Compound, Space group, Method, Result
orthorhombic NbW3Te6Se2, #25, r²SCAN+rVV10, convex hull distance ΔE_hull 44 meV atom⁻¹; crystal binding energy relative to isolated atoms 4.67 eV per atom; density of states at the Fermi level 0.30 per eV per atom; unenhanced Sommerfeld coefficient γ 8.4 mJ/(mol K²); mass density 8.75 g cm⁻³; ΔH_f (incl. SOC) -0.283 eV per atom
Cu3NiSe4, I-42m, r²SCAN, convex hull distance ΔE_hull 47 meV atom⁻¹; crystal binding energy relative to isolated atoms 3.52 eV per atom; density of states at the Fermi level 0.71 per eV per atom; unenhanced Sommerfeld coefficient γ 13.44 mJ/(mol K²); mass density 5.89 g cm⁻³